Simulation summary

Ta$_{2}$WAlC$_{2}$ (P6$_{3}$/mmc)
functional: r2SCAN
cell volume V: 155.9 Å³
number of atoms in the cell: 12
volume per atom: 12.99 Å³

wurtzite beryllium telluride
functional: GFN1-xTB (tight binding)
cell volume V: 85.67 Å³
number of atoms in the cell: 4
volume per atom: 21.42 Å³

SrCuMnAs$_{2}$ (I$\bar{4}$m2)
functional: r2SCAN
cell volume V (10 atoms): 206.3 Å³
volume per atom: 20.63 Å³

1T-niobium diselenide
functional: rVV10
cell volume V (Z = 1): 68.05 Å³
volume per atom: 22.68 Å³

Pd2S3 (Cmcm)
functional: r2SCAN+rVV10
cell volume V (20 atoms): 399.4 Å³

Rb2InBiI6 (Fm-3m)
functional: HSE06
cell volume V: 1998 Å³
number of atoms in the cell: 40
volume per atom: 49.94 Å³

In$_{4}$Sb$_{3}$As (P$\bar{4}$3m)
functional: WC
cell volume V (8 atoms): 268.4 Å³

V$_{2}$FeNi (P4/mmm)
functional: r2SCAN
cell volume V (4 atoms): 49.80 Å³